| Crystal | Space group | Functional | Remark | Result |
|---|---|---|---|---|
| CdZn3Te4 | P3m1 | DFT-PBEsol | - | volume of the conventional unit cell (8 atoms) 235.6 Å³ |
| tetragonal Li₂Cu₂ZrSe₄ | I4̄2m | DFT-r2SCAN | - | unit-cell volume 410.8 Å³; number of atoms in the cell 18 |
| rhombohedral germanium monosulfide | R3m | DFT-PBEsol | - | volume of the unit cell (hexagonal axes) 116.2 Å³; number of atoms in the cell 6; volume per atom 19.36 Å³ |
| trigonal AlSbTeO₆ | P312 | r2SCAN+D4 | - | unit-cell volume (Z = 1) 102.8 Å³ |
| tetragonal ordered BaTe₀.₅Se₀.₅ | P4/mmm | DFT (LDA) | - | unit-cell volume 129.8 Å³; number of atoms in the cell 4 |
| rhombohedral InGa₂P₃ | R3 | PET-OMAD-S (machine-learned potential) | - | cell volume (hexagonal axes) 785.4 Å³; number of formula units Z 6; volume per atom 21.82 Å³ |
| tetragonal NbPt | P4/mmm | TM | - | cell volume V (2 atoms) 31.87 Å³; volume per atom 15.93 Å³ |
| orthorhombic Cr₄N | Cmmm | AM05 | - | cell volume 101.2 Å³; number of formula units Z 2 |
| RbK2Na6Sb3 | P-3m1 | HSEsol | - | unit cell volume (Z = 1) 343.3 Å³ |
| FeCoNi2 | R-3m | DFT-PBEsol | - | unit cell volume (hexagonal axes) 126.8 Å³; number of atoms in the cell 12; volume per atom 10.56 Å³ |
| 2H-tantalum(IV) sulfide | - | r2SCAN+rVV10 | - | cell volume (Z = 2) 117.0 Å³; volume per atom 19.50 Å³ |
| 3R-niobium disulphide | - | GFN1-xTB (tight binding) | doubtful: it relaxed to a cell whose proportions differ from the given one's by over 8% | cell volume V (hexagonal axes, 9 atoms) 143.1 Å³; volume per atom 15.90 Å³ |
| Sc2InAlN4 | Pm | PBE0 | - | unit cell volume (8 atoms) 107.4 Å³ |
| orthorhombic KNaHg₂Cl₆ | Pmn2₁ | r2SCAN+rVV10 | - | unit cell volume 520.8 Å³; number of atoms in the cell 20 |
| Hf3Ti3C4 | P3m1 | DFT-r2SCAN | - | volume of the unit cell (10 atoms) 138.6 Å³ |
| RbAuO2 | Cmcm | r2SCAN+D3(BJ)-ATM | - | cell volume V (Z = 4) 335.7 Å³ |